According to r2SCAN meta-GGA, Pt8Sb6Te2Cl3 [P-3m1] has a total spin moment per formula unit of 0.00 μB.
At the DFT (PBE) level, L11 NiCu shows a total spin moment of 0.17 μB per formula unit.
At the rev-vdW-DF2 level, Hg$_{3}$S$_{2}$O$_{7}$ [P1] shows a total magnetic moment of 0.00 μB per formula unit.
According to r2SCAN meta-GGA, ruthenium manganese selenide (RuMn$_{3}$Se$_{8}$) [R$\bar{3}$] (remark: another spin order may be lower) has a total spin moment of 3.11 μB per formula unit.
According to r2SCAN+U, CoMnO$_{3}$(OH) [Pm] has a M$_{tot}$ per f.u. of 0.00 μB.
According to r2SCAN meta-GGA, CaBiF7 [P21] has a net moment of 0.00 μB/formula unit.
At the DFT (PBEsol) level, scandium cobalt nickel boride (Sc$_{2}$Co$_{8}$Ni$_{13}$B$_{6}$) [Fm$\bar{3}$m] shows a net magnetic moment of 7.82 μB/formula unit.
At the r2SCAN meta-GGA level, TlDyTe2 [R-3m] (remark: 4f moments left out) shows a magnetic moment per formula unit of 0.00 μB.
According to r2SCAN+rVV10, Li2MgGeSe4 [I-42m] has a net moment of 0.00 μB/formula unit.
According to v2-sregTM, CoPd4Zn [P4/mmm] (remark: another spin order may be lower) has a total magnetic moment of 2.61 μB per formula unit.
At the rVV10 level, TiVP$_{2}$Te$_{6}$ [C2] (remark: another spin order may be lower) shows a magnetic moment of 1.65 μB per formula unit.
At the r2SCAN meta-GGA level, cesium barium bismuth iodide (Cs$_{2}$Ba$_{2}$BiI$_{3}$) [R$\bar{3}$m] shows a net moment per formula unit of 0.00 μB.
According to r2SCAN+rVV10, Cu$_{2}$BeSiTe$_{4}$ [I$\bar{4}$2m] has a total magnetic moment of 0.00 μB per formula unit.
According to r2SCAN meta-GGA, orthorhombic DyAlO$_{3}$ (remark: 4f moments left out) has a total magnetic moment of 0.00 μB per formula unit.
At the DFT (PBEsol) level, the Ni-Fe compound NiFe [R$\bar{3}$m] shows a net moment per formula unit of 3.14 μB.
At the r2SCAN meta-GGA level, Hf$_{2}$VS$_{2}$Se$_{3}$Te [Cm] (remark: another spin order may be lower) shows a total magnetic moment of 1.27 μB per formula unit.